First-principles data

Within r2SCAN, Co2AuTe4 in Fd-3m is found to have a zz component of the Co electric-field-gradient tensor in its principal axis system of -1.24 ×10²¹ V/m², an EFG asymmetry parameter η at the Co site of 0.00, an absolute value of eQV_zz/h at the cobalt nucleus of 12.6 MHz, a highest zero-field quadrupole resonance frequency of the Co nuclei of 2.70 MHz, a zz component of the Au electric-field-gradient tensor in its principal axis system of 0.00 ×10²¹ V/m² and a zz component of the Te electric-field-gradient tensor in its principal axis system of 12.5 ×10²¹ V/m².
Y4NiCr3O12 in P-1 was studied in r²SCAN+U, where its zz component of the Ni electric-field-gradient tensor in its principal axis system equals -4.97 ×10²¹ V/m², its EFG asymmetry parameter η at the Ni site equals 0.35, its absolute value of eQV_zz/h at the nickel nucleus equals 19.5 MHz and its highest zero-field quadrupole resonance frequency of the Ni nuclei equals 9.93 MHz.